DFT results

Crystal & Symmetry & Functional & Wavelength of the dip in R(λ) [nm] & Reflectivity at the dip [%] \\
\hline
monoclinic LaMg₃Zn₂ & C2/m & DFT (r2SCAN) & 420 & 56 \\
SrRhInSn & R3m & DFT (r2SCAN) & 580 & 47 \\
SrMg4Ge2 & P42/mnm & DFT (r2SCAN) & 410 & 55 \\
rhombohedral ZrTiCN & R3m & DFT (r2SCAN) & 600 & 21 \\
Ca2Cu3ZnP4 & P-4m2 & DFT (r2SCAN) & 630 & 32 \\
orthorhombic ZnPd₂PtO₆ & Cmmm & DFT (r2SCAN) & 740 & 41 \\
orthorhombic Ba₂AgGa₃ & Fmmm & DFT (r2SCAN) & 500 & 31 \\
tetragonal RbKAl₂Sn₂ & P4mm & DFT (r2SCAN) & 440 & 45 \\
cubic ScRuPdGa & F-43m & DFT (r2SCAN) & 560 & 42 \\
rhombohedral SrPdGaSn & R3m & DFT (r2SCAN) & 450 & 35 \\
monoclinic Sr₂PtAu & P2₁/m & DFT (r2SCAN) & 490 & 36 \\
orthorhombic Ca₂Sn₃ & Cmce & DFT (r2SCAN) & 560 & 51 \\
cubic HfTiMoPt & F-43m & DFT (r2SCAN) & 550 & 52 \\
rhombohedral ScZr₂Ru₄Ga & R-3m & DFT (r2SCAN) & 650 & 42 \\
SrMgIrZn2 & P4/mmm & DFT (r2SCAN) & 730 & 24 \\
trigonal SrLaPt₂Zn₂ & P-3m1 & DFT (r2SCAN) & 480 & 42 \\
tetragonal BaIrAsF & P4/nmm & DFT (r2SCAN) & 410 & 26 \\
V2WMo5 & I4/mmm & DFT (r2SCAN) & 390 & 53 \\
Ta5Nb3 & P4/mmm & DFT (r2SCAN) & 570 & 41 \\
hexagonal Hf₃Ru₃Ge₂Si & P-62m & DFT (r2SCAN) & 490 & 46 \\
tetragonal ordered In₀.₅Ga₀.₅Sn₃ & P4/mmm & DFT (r2SCAN) & 690 & 82 \\
W2C & Pbcn & DFT (r2SCAN) & 520 & 48 \\
cubic ordered Ba₀.₅Sr₀.₅Pt₂ & F-43m & DFT (r2SCAN) & 420 & 36 \\
YPdAu & I4mm & DFT (r2SCAN) & 560 & 33 \\
tetragonal Ca₂Cu₄GeP₃ & P-4m2 & DFT (r2SCAN) & 520 & 34 \\
tetragonal Sr₂Pt₄BiAs₃ & P-4m2 & DFT (r2SCAN) & 440 & 35 \\
orthorhombic SrYSi₃ & Cmcm & DFT (r2SCAN) & 510 & 32 \\
trigonal HfZrSbP & P-3m1 & DFT (r2SCAN) & 460 & 42 \\
tetragonal Ca₂Cu₄InSn₃ & P-4m2 & DFT (r2SCAN) & 500 & 42 \\
tetragonal LiPaPt₆ & P4/mmm & DFT (r2SCAN) & 620 & 51 \\
MnNi2Rh & I-4m2 & DFT (r2SCAN) & 410 & 62 \\
AgCuIn2Se4 & I-42m & r2SCAN+rVV10 & 500 & 24 \\